With DFT-PBEsol, we obtain for orthorhombic Ga4N2AsSb (No. 25) a unit cell volume (Z = 1) of 144.6 Å³ and a volume per atom of 18.07 Å³.
Calculations on InGaSb2 (P3m1) with DFT (r2SCAN) yield a unit cell volume of 128.2 Å³ and a number of atoms in the cell of 4.